Task: estimate the DFT-r2SCAN result for SrCu2GeS4 [P3221, no. 154].
Answer: powder SHG coefficient 2.10 pm/V, d_max for E(2ω) ∥ E(ω) 3.04 pm/V and Miller coefficient 0.010 pm/V

Q: What does r2SCAN + spin-orbit coupling give for electrons in luzonite-type InGa3P4 [P-43m]?
A: The maximum S²σ/τ at 300 K is 20 ×10¹⁰ W/(m K² s), the maximum S²σ/τ at 600 K is 69 ×10¹⁰ W/(m K² s) and the maximum S²σ/τ at 900 K is 130 ×10¹⁰ W/(m K² s).

Q: What does WC give for MgSc2Co [P4/mmm, no. 123]?
A: The net spin moment is 0.13 μ_B/atom.

Q: What does DFT-r2SCAN give for Sr2CeIrO6 [P21/c]?
A: The RMS atomic displacement (Ir, a axis, 298 K) is 0.055 Å, the root-mean-square displacement of iridium atoms along b at 298 K is 0.054 Å, the root mean square atomic displacement (Ir, ∥ c, 298 K) is 0.055 Å, the RMS atomic displacement (O, a axis, 298 K) is 0.092 Å, the root-mean-square displacement of oxygen atoms along b at 298 K is 0.094 Å and the root mean square atomic displacement (O, ∥ c, 298 K) is 0.093 Å.